Computed values

Task: estimate the SevenNet-0 (machine-learned potential) result for La2SbSe (space group P4/mmm).
Answer: average volume per atom 32.1 Å³/atom

Q: What does r2SCAN give for Na5Cm4Si4O16F (space group I-4)?
A: The average volume per atom is 12.8 Å³/atom.